Calculated properties

At the DFT (r2SCAN) level, Au8Zn [Immm] shows a bare plasma frequency ω<sub>pl</sub> of 7.51 eV, an RMS Fermi velocity of 11.3 ×10⁵ m/s, a product of electrical resistivity ρ and carrier mean free path λ of 10.3 ×10⁻¹⁶ Ω m², a min. plasma freq. of 7.38 eV, a maximum Drude plasma frequency of 7.65 eV and a ρλ product along the best axis of 9.98 ×10⁻¹⁶ Ω m².
At the DFT (r2SCAN) level, trigonal CaY<sub>2</sub>Se<sub>3</sub> [#164] shows a bare plasma frequency ω<sub>pl</sub> of 3.10 eV, an RMS Fermi velocity of 5.19 ×10⁵ m/s, a product of electrical resistivity ρ and carrier mean free path λ of 30.2 ×10⁻¹⁶ Ω m², a min. plasma freq. of 1.33 eV, a maximum Drude plasma frequency of 3.68 eV and a ρλ product along the best axis of 21.9 ×10⁻¹⁶ Ω m².
At the DFT (r2SCAN) level, HfNb [Imma] shows a bare plasma frequency ω<sub>pl</sub> of 4.71 eV, an RMS Fermi velocity of 3.54 ×10⁵ m/s, a product of electrical resistivity ρ and carrier mean free path λ of 8.38 ×10⁻¹⁶ Ω m², a min. plasma freq. of 3.99 eV, a maximum Drude plasma frequency of 5.44 eV and a ρλ product along the best axis of 6.27 ×10⁻¹⁶ Ω m².
At the DFT (r2SCAN) level, cubic MgMnNiRh [#216] shows a bare plasma frequency ω<sub>pl</sub> of 4.99 eV, an RMS Fermi velocity of 5.91 ×10⁵ m/s, a product of electrical resistivity ρ and carrier mean free path λ of 12.1 ×10⁻¹⁶ Ω m² and a spin polarization P of the electric current of 3 %.
At the DFT (r2SCAN) level, LaSc5Al3 [P63/mcm] shows a bare plasma frequency ω<sub>pl</sub> of 2.49 eV, an RMS Fermi velocity of 2.29 ×10⁵ m/s, a product of electrical resistivity ρ and carrier mean free path λ of 20.2 ×10⁻¹⁶ Ω m², a min. plasma freq. of 1.55 eV, a maximum Drude plasma frequency of 3.72 eV and a ρλ product along the best axis of 9.75 ×10⁻¹⁶ Ω m².
At the DFT (r2SCAN) level, cubic Sr<sub>2</sub>Pd<sub>6</sub>Ge [#225] shows a bare plasma frequency ω<sub>pl</sub> of 2.11 eV, an RMS Fermi velocity of 2.94 ×10⁵ m/s and a product of electrical resistivity ρ and carrier mean free path λ of 42.8 ×10⁻¹⁶ Ω m².
According to DFT (r2SCAN), Sc4PSe3 [I4/mmm] has a bare plasma frequency ω<sub>pl</sub> of 4.60 eV, an RMS Fermi velocity of 6.34 ×10⁵ m/s, a product of electrical resistivity ρ and carrier mean free path λ of 15.2 ×10⁻¹⁶ Ω m², a min. plasma freq. of 2.41 eV, a maximum Drude plasma frequency of 5.37 eV and a ρλ product along the best axis of 11.3 ×10⁻¹⁶ Ω m².
At the DFT (r2SCAN) level, CaAu6Zn4 [P-6m2] shows a bare plasma frequency ω<sub>pl</sub> of 5.61 eV, an RMS Fermi velocity of 8.15 ×10⁵ m/s, a product of electrical resistivity ρ and carrier mean free path λ of 13.4 ×10⁻¹⁶ Ω m², a min. plasma freq. of 5.61 eV, a maximum Drude plasma frequency of 5.62 eV and a ρλ product along the best axis of 12.9 ×10⁻¹⁶ Ω m².
At the DFT (r2SCAN) level, hexagonal La<sub>2</sub>Ge [#189] shows a bare plasma frequency ω<sub>pl</sub> of 1.80 eV, an RMS Fermi velocity of 2.31 ×10⁵ m/s, a product of electrical resistivity ρ and carrier mean free path λ of 38.9 ×10⁻¹⁶ Ω m², a min. plasma freq. of 1.49 eV, a maximum Drude plasma frequency of 2.29 eV and a ρλ product along the best axis of 24.2 ×10⁻¹⁶ Ω m².
At the DFT (r2SCAN) level, Ba3Pt4Ga2 [C2/m] shows a bare plasma frequency ω<sub>pl</sub> of 2.83 eV, an RMS Fermi velocity of 4.52 ×10⁵ m/s, a product of electrical resistivity ρ and carrier mean free path λ of 29.8 ×10⁻¹⁶ Ω m², a min. plasma freq. of 1.82 eV, a maximum Drude plasma frequency of 3.77 eV and a ρλ product along the best axis of 18.2 ×10⁻¹⁶ Ω m².
At the DFT (r2SCAN) level, tetragonal CrFe<sub>2</sub>Pt [#123] shows a bare plasma frequency ω<sub>pl</sub> of 4.32 eV, an RMS Fermi velocity of 5.20 ×10⁵ m/s, a product of electrical resistivity ρ and carrier mean free path λ of 14.6 ×10⁻¹⁶ Ω m², a min. plasma freq. of 4.17 eV, a maximum Drude plasma frequency of 4.40 eV and a ρλ product along the best axis of 13.4 ×10⁻¹⁶ Ω m².
At the DFT (r2SCAN) level, Y2HfNi9 [R-3m] shows a bare plasma frequency ω<sub>pl</sub> of 2.67 eV, an RMS Fermi velocity of 2.10 ×10⁵ m/s, a product of electrical resistivity ρ and carrier mean free path λ of 17.9 ×10⁻¹⁶ Ω m², a min. plasma freq. of 2.59 eV, a maximum Drude plasma frequency of 2.71 eV and a ρλ product along the best axis of 17.7 ×10⁻¹⁶ Ω m².
At the DFT (r2SCAN) level, tetragonal Mn<sub>3</sub>Co [#123] shows a bare plasma frequency ω<sub>pl</sub> of 4.43 eV, an RMS Fermi velocity of 5.10 ×10⁵ m/s, a product of electrical resistivity ρ and carrier mean free path λ of 13.1 ×10⁻¹⁶ Ω m², a min. plasma freq. of 3.87 eV, a maximum Drude plasma frequency of 4.69 eV and a ρλ product along the best axis of 11.9 ×10⁻¹⁶ Ω m².
At the DFT (r2SCAN) level, monoclinic YRhZn<sub>11</sub> [#12] shows a bare plasma frequency ω<sub>pl</sub> of 4.38 eV, an RMS Fermi velocity of 5.81 ×10⁵ m/s, a product of electrical resistivity ρ and carrier mean free path λ of 16.3 ×10⁻¹⁶ Ω m², a min. plasma freq. of 4.02 eV, a maximum Drude plasma frequency of 4.82 eV and a ρλ product along the best axis of 14.4 ×10⁻¹⁶ Ω m².
According to DFT (r2SCAN), La2Ir5Zn5 [Pmmm] has a bare plasma frequency ω<sub>pl</sub> of 4.44 eV, an RMS Fermi velocity of 4.65 ×10⁵ m/s, a product of electrical resistivity ρ and carrier mean free path λ of 13.1 ×10⁻¹⁶ Ω m², a min. plasma freq. of 2.92 eV, a maximum Drude plasma frequency of 6.16 eV and a ρλ product along the best axis of 7.56 ×10⁻¹⁶ Ω m².
According to DFT (r2SCAN), orthorhombic Zr<sub>2</sub>Ir<sub>5</sub>Sn [#55] has a bare plasma frequency ω<sub>pl</sub> of 2.59 eV, an RMS Fermi velocity of 3.51 ×10⁵ m/s, a product of electrical resistivity ρ and carrier mean free path λ of 27.3 ×10⁻¹⁶ Ω m², a min. plasma freq. of 1.77 eV, a maximum Drude plasma frequency of 3.13 eV and a ρλ product along the best axis of 19.3 ×10⁻¹⁶ Ω m².
At the DFT (r2SCAN) level, Sc2MgFeC [P4/mmm] shows a bare plasma frequency ω<sub>pl</sub> of 2.14 eV, an RMS Fermi velocity of 3.00 ×10⁵ m/s, a product of electrical resistivity ρ and carrier mean free path λ of 35.4 ×10⁻¹⁶ Ω m², a min. plasma freq. of 2.02 eV, a maximum Drude plasma frequency of 2.19 eV and a ρλ product along the best axis of 34.4 ×10⁻¹⁶ Ω m².
At the DFT (r2SCAN) level, tetragonal Ti<sub>2</sub>NbCu [#123] shows a bare plasma frequency ω<sub>pl</sub> of 4.01 eV, an RMS Fermi velocity of 3.09 ×10⁵ m/s, a product of electrical resistivity ρ and carrier mean free path λ of 10.1 ×10⁻¹⁶ Ω m², a min. plasma freq. of 3.47 eV, a maximum Drude plasma frequency of 4.26 eV and a ρλ product along the best axis of 9.00 ×10⁻¹⁶ Ω m².
At the DFT (r2SCAN) level, tetragonal Sc<sub>2</sub>Ni<sub>5</sub>GaB<sub>2</sub> [#127] shows a bare plasma frequency ω<sub>pl</sub> of 3.71 eV, an RMS Fermi velocity of 3.09 ×10⁵ m/s, a product of electrical resistivity ρ and carrier mean free path λ of 12.1 ×10⁻¹⁶ Ω m², a min. plasma freq. of 3.07 eV, a maximum Drude plasma frequency of 4.73 eV and a ρλ product along the best axis of 8.48 ×10⁻¹⁶ Ω m².
At the DFT (r2SCAN) level, monoclinic Sc<sub>6</sub>C<sub>2</sub>OS<sub>3</sub> [#12] shows a bare plasma frequency ω<sub>pl</sub> of 3.88 eV, an RMS Fermi velocity of 5.27 ×10⁵ m/s, a product of electrical resistivity ρ and carrier mean free path λ of 18.0 ×10⁻¹⁶ Ω m², a min. plasma freq. of 3.27 eV, a maximum Drude plasma frequency of 4.23 eV and a ρλ product along the best axis of 15.5 ×10⁻¹⁶ Ω m².
At the DFT (r2SCAN) level, tetragonal WIr<sub>5</sub>Ga<sub>4</sub> [#123] shows a bare plasma frequency ω<sub>pl</sub> of 5.32 eV, an RMS Fermi velocity of 6.77 ×10⁵ m/s, a product of electrical resistivity ρ and carrier mean free path λ of 13.0 ×10⁻¹⁶ Ω m², a min. plasma freq. of 5.14 eV, a maximum Drude plasma frequency of 5.41 eV and a ρλ product along the best axis of 12.4 ×10⁻¹⁶ Ω m².
According to r2SCAN+U, Bi12VO20 [I23] has a bare plasma frequency ω<sub>pl</sub> of 1.39 eV, an RMS Fermi velocity of 2.25 ×10⁵ m/s and a product of electrical resistivity ρ and carrier mean free path λ of 65.5 ×10⁻¹⁶ Ω m².
According to DFT (r2SCAN), monoclinic Cu<sub>2</sub>NiS<sub>3</sub> [#9] has a bare plasma frequency ω<sub>pl</sub> of 2.34 eV, an RMS Fermi velocity of 2.36 ×10⁵ m/s, a product of electrical resistivity ρ and carrier mean free path λ of 22.9 ×10⁻¹⁶ Ω m², a min. plasma freq. of 2.28 eV, a maximum Drude plasma frequency of 2.41 eV and a ρλ product along the best axis of 21.4 ×10⁻¹⁶ Ω m².
At the DFT (r2SCAN) level, tetragonal VMnRu<sub>2</sub> [#123] shows a bare plasma frequency ω<sub>pl</sub> of 4.38 eV, an RMS Fermi velocity of 4.51 ×10⁵ m/s, a product of electrical resistivity ρ and carrier mean free path λ of 12.8 ×10⁻¹⁶ Ω m², a min. plasma freq. of 4.29 eV, a maximum Drude plasma frequency of 4.58 eV and a ρλ product along the best axis of 11.9 ×10⁻¹⁶ Ω m².
According to DFT (r2SCAN), Y7Ir2S2 [Imm2] has a bare plasma frequency ω<sub>pl</sub> of 1.40 eV, an RMS Fermi velocity of 1.84 ×10⁵ m/s, a product of electrical resistivity ρ and carrier mean free path λ of 51.3 ×10⁻¹⁶ Ω m², a min. plasma freq. of 0.75 eV, a maximum Drude plasma frequency of 1.98 eV and a ρλ product along the best axis of 28.4 ×10⁻¹⁶ Ω m².
According to DFT (r2SCAN), monoclinic Ca<sub>2</sub>MgAu<sub>2</sub>Al<sub>3</sub> [#8] has a bare plasma frequency ω<sub>pl</sub> of 4.39 eV, an RMS Fermi velocity of 6.46 ×10⁵ m/s, a product of electrical resistivity ρ and carrier mean free path λ of 17.7 ×10⁻¹⁶ Ω m², a min. plasma freq. of 3.94 eV, a maximum Drude plasma frequency of 5.00 eV and a ρλ product along the best axis of 14.7 ×10⁻¹⁶ Ω m².
According to DFT (r2SCAN), Y2ScGa [P4/mmm] has a bare plasma frequency ω<sub>pl</sub> of 2.60 eV, an RMS Fermi velocity of 3.47 ×10⁵ m/s, a product of electrical resistivity ρ and carrier mean free path λ of 28.2 ×10⁻¹⁶ Ω m², a min. plasma freq. of 1.55 eV, a maximum Drude plasma frequency of 2.99 eV and a ρλ product along the best axis of 22.0 ×10⁻¹⁶ Ω m².
According to DFT (r2SCAN), orthorhombic Sc<sub>3</sub>Pt<sub>4</sub>Zn<sub>4</sub> [#71] has a bare plasma frequency ω<sub>pl</sub> of 3.97 eV, an RMS Fermi velocity of 5.13 ×10⁵ m/s, a product of electrical resistivity ρ and carrier mean free path λ of 16.8 ×10⁻¹⁶ Ω m², a min. plasma freq. of 3.29 eV, a maximum Drude plasma frequency of 4.42 eV and a ρλ product along the best axis of 12.7 ×10⁻¹⁶ Ω m².
At the r2SCAN+rVV10 level, rhombohedral La<sub>8</sub>PtSe<sub>4</sub>S<sub>3</sub> [#166] shows a bare plasma frequency ω<sub>pl</sub> of 2.43 eV, an RMS Fermi velocity of 3.57 ×10⁵ m/s, a product of electrical resistivity ρ and carrier mean free path λ of 33.1 ×10⁻¹⁶ Ω m², a min. plasma freq. of 2.38 eV, a maximum Drude plasma frequency of 2.54 eV and a ρλ product along the best axis of 29.1 ×10⁻¹⁶ Ω m².
At the DFT (r2SCAN) level, Zr4TiBi [C2/c] shows a bare plasma frequency ω<sub>pl</sub> of 1.90 eV, an RMS Fermi velocity of 1.79 ×10⁵ m/s, a product of electrical resistivity ρ and carrier mean free path λ of 26.3 ×10⁻¹⁶ Ω m², a min. plasma freq. of 1.43 eV, a maximum Drude plasma frequency of 2.21 eV and a ρλ product along the best axis of 19.9 ×10⁻¹⁶ Ω m².
According to DFT (r2SCAN), Zr2CoPdCu2In2 [P-4m2] has a bare plasma frequency ω<sub>pl</sub> of 2.50 eV, an RMS Fermi velocity of 3.46 ×10⁵ m/s, a product of electrical resistivity ρ and carrier mean free path λ of 31.0 ×10⁻¹⁶ Ω m², a min. plasma freq. of 2.48 eV, a maximum Drude plasma frequency of 2.56 eV and a ρλ product along the best axis of 30.9 ×10⁻¹⁶ Ω m².
At the DFT (r2SCAN) level, tetragonal RhIrAl<sub>2</sub> [#123] shows a bare plasma frequency ω<sub>pl</sub> of 4.54 eV, an RMS Fermi velocity of 6.29 ×10⁵ m/s, a product of electrical resistivity ρ and carrier mean free path λ of 19.8 ×10⁻¹⁶ Ω m², a min. plasma freq. of 4.48 eV, a maximum Drude plasma frequency of 4.57 eV and a ρλ product along the best axis of 19.5 ×10⁻¹⁶ Ω m².